According to r²SCAN, B₂PAs (space group Pm) has a unit cell volume (12 atoms) of 151.8 Å³ and a volume per atom of 12.65 Å³.